DFT (r2SCAN) run on CdNa2SiSe4 (space group #121) finished: cell volume = 382.2 Å³, number of formula units Z = 2, volume per atom = 23.89 Å³